{"formula": "L10 CoPt", "xc": "DFT-LDA", "net magnetic moment [μB/formula unit]": 2.10}
{"formula": "CoCuIn", "sg": "P3m1, no. 156", "xc": "RPBE", "remark": "another spin order may be lower", "net magnetic moment [μB/formula unit]": 1.17}